We ran DFT-r2SCAN on the (10-10) surface of C14 Mn₂Nb and found that its vacuum work function is 4.02 eV.
When the (0001) surface of ZnLa₃N [R-3c, No. 167] (outermost layer La₃Zn, subsurface N) is calculated with r2SCAN+rVV10, the vacuum work function is 3.14 eV.
We ran DFT-r2SCAN on the (0 1 0) surface of CuFe₂Ge₂ [Pmma, No. 51] (outermost layer CuGe, subsurface Fe₂Ge) and found that its vacuum work function is 4.63 eV.
When the (1 0 2) surface of Au₄Cu₃Pd [P4/mmm, No. 123] is calculated with DFT-r2SCAN, the vacuum work function is 4.85 eV.
When the (1 0 1) surface of SnMgNd [I4/mmm, No. 139] (outermost layer Mg, subsurface Nd) is calculated with DFT-r2SCAN, the vacuum work function is 3.40 eV.
We ran DFT (LDA) on the (1 0 1) surface of CuHf₂Ge₄ [Cmcm, No. 63] and found that its vacuum work function is 4.49 eV.
When the (10-11) surface of ZrCo3B2 [R-3m] (ending in half a plane of Co over 2 B) is calculated with DFT-r2SCAN, the vacuum work function is 4.57 eV.
When the (010) surface of InTeS [Cmcm] (13.8 Å film) is calculated with DFT-r2SCAN, the vacuum work function is 6.14 eV.